Calculated properties

Q: What does r2SCAN with HSE06 band edges give for Fe on the Li site in Li3AlN2 [Ia-3, cubic]?
A: The zero-phonon transition energy for electron capture by the q = +2 defect is 2.70 eV, the E_rel (e⁻ capture at q = +2) is 0.77 eV, the avg. phonon energy (e⁻ capture at q = +2) is 75 meV, the lower bound on the HR factor for electron capture at charge +2 is 10.3, the classical barrier for nonradiative electron capture in the +2 charge state is 1.20 eV and the peak photon energy emitted if electron capture by the +2 charge state is radiative is 1.92 eV.

Task: estimate the HSE06 result for C on the N site in h-BN [P63/mmc, hexagonal].
Answer: zero-phonon transition energy for electron capture by the q = 0 defect 3.02 eV, E_rel (e⁻ capture at q = 0) 0.42 eV, avg. phonon energy (e⁻ capture at q = 0) 164 meV, lower bound on the HR factor for electron capture at charge 0 2.6, classical barrier for nonradiative electron capture in the 0 charge state 4.05 eV and peak photon energy emitted if electron capture by the 0 charge state is radiative 2.60 eV

Q: What does r2SCAN with HSE06 band edges give for Co on the Si site in Ba5Si2N6 [P212121, orthorhombic] (at (0.19, 0.63, 0.81), Wyckoff 4a) (remark: further charges may be stable)?
A: The zero-phonon transition energy for electron capture by the q = +1 defect is 1.25 eV, the E_rel (e⁻ capture at q = +1) is 0.46 eV, the avg. phonon energy (e⁻ capture at q = +1) is 63 meV, the lower bound on the HR factor for electron capture at charge +1 is 7.4, the classical barrier for nonradiative electron capture in the +1 charge state is 0.33 eV and the peak photon energy emitted if electron capture by the +1 charge state is radiative is 0.79 eV.

Q: What does r2SCAN+rVV10 with HSE06 band edges give for H at an interstitial site in ordered W0.5Mo0.5S2 [Cmm2, orthorhombic]?
A: The ZPL (h⁺ capture at q = 0) is 0.91 eV, the relaxation energy for hole capture in charge state 0 is 0.40 eV, the average phonon energy ⟨ħω⟩ for hole trapping at a defect of charge 0 is 54 meV, the Huang–Rhys factor (lower bound) for hole capture in the 0 charge state is 7.4, the classical NMP hole-capture barrier (initial charge state 0) is 0.16 eV and the free-to-bound emission peak (radiative hole capture, initial q = 0) is 0.50 eV.

Task: estimate the r2SCAN+rVV10 with HSE06 band edges result for the As self-interstitial in BaSr2As2 [P-3m1, trigonal].
Answer: zero-phonon transition energy for electron capture by the q = 0 defect 1.07 eV, E_rel (e⁻ capture at q = 0) 0.30 eV, avg. phonon energy (e⁻ capture at q = 0) 17 meV, lower bound on the HR factor for electron capture at charge 0 17.7, classical barrier for nonradiative electron capture in the 0 charge state 0.50 eV and peak photon energy emitted if electron capture by the 0 charge state is radiative 0.77 eV

Q: What does r2SCAN with HSE06 band edges give for a Tb vacancy in TbTaO4 [C2/c, monoclinic]?
A: The zero-phonon transition energy for electron capture by the q = -2 defect is 4.32 eV, the E_rel (e⁻ capture at q = -2) is 1.31 eV, the avg. phonon energy (e⁻ capture at q = -2) is 46 meV, the lower bound on the HR factor for electron capture at charge -2 is 28.7, the classical barrier for nonradiative electron capture in the -2 charge state is 1.73 eV and the peak photon energy emitted if electron capture by the -2 charge state is radiative is 3.01 eV.

Q: What does r2SCAN+rVV10 with HSE06 band edges give for I on Se's site in GaSe [C2/m] (site 4i at 0.04 0 0.33) (remark: further charges may be stable)?
A: The ZPL (h⁺ capture at q = -1) is 1.79 eV, the relaxation energy for hole capture in charge state -1 is 0.46 eV, the average phonon energy ⟨ħω⟩ for hole trapping at a defect of charge -1 is 19 meV, the Huang–Rhys factor (lower bound) for hole capture in the -1 charge state is 24.3, the classical NMP hole-capture barrier (initial charge state -1) is 0.98 eV and the free-to-bound emission peak (radiative hole capture, initial q = -1) is 1.33 eV.

Q: What does r2SCAN with HSE06 band edges give for Sb on the Sn site in Ga4SnO7 [Pmn21, orthorhombic] (remark: further charges may be stable)?
A: The ZPL (h⁺ capture at q = 0) is 2.66 eV, the relaxation energy for hole capture in charge state 0 is 1.50 eV, the average phonon energy ⟨ħω⟩ for hole trapping at a defect of charge 0 is 43 meV, the Huang–Rhys factor (lower bound) for hole capture in the 0 charge state is 34.6, the classical NMP hole-capture barrier (initial charge state 0) is 0.23 eV and the free-to-bound emission peak (radiative hole capture, initial q = 0) is 1.16 eV.